HSE06+BSE predicts that GeH4 in No. 217 has a binding energy E_bind of the lowest momentum-direct exciton of 1.550 eV, an energy of the first bright exciton of 6.047 eV and a real part of the complex refractive index at 589 nm with excitonic effects of 1.716.